Simulation summary

compound  space group  method  result
CsPaPuO6  #74  DFT-r2SCAN  cell volume 702.4 Å³; number of formula units Z 4; volume per atom 19.51 Å³
InGa4Al2P7  R3m  SevenNet-0 (machine-learned potential)  cell volume (hexagonal axes, 42 atoms) 906.8 Å³
Cs2PbBr6  Fm-3m  r2SCAN+rVV10  cell volume (Z = 4) 1281 Å³
AcPt3Zn2  P6/mmm  DFT-r2SCAN  cell volume 110.9 Å³; number of formula units Z 1
Rb2AgF5  #123  PET-OMat-S (machine-learned potential)  cell volume 168.6 Å³; number of atoms in the cell 8; volume per atom 21.07 Å³
zinc-blende GaBi  -  DFT-PBE  cell volume (Z = 4) 268.6 Å³; volume per atom 33.58 Å³
NaHS  #160  r2SCAN+rVV10  cell volume (hexagonal axes) 149.0 Å³; number of atoms in the cell 9
SnSi5Ge4  #44  DFT-HSE06  cell volume (20 atoms) 448.9 Å³
InGaZnO4  #160  MS2  cell volume (hexagonal axes) 244.8 Å³; number of atoms in the cell 21; volume per atom 11.66 Å³
Ga3AlP3As  Cm  PBE+D3  cell volume 340.1 Å³; number of atoms in the cell 16; volume per atom 21.26 Å³
GaAl2BN4  #39  PET-OMat-S (machine-learned potential)  cell volume 306.6 Å³; number of formula units Z 4; volume per atom 9.582 Å³
Co3Ge  #194  DFT-r2SCAN  cell volume (Z = 2) 90.24 Å³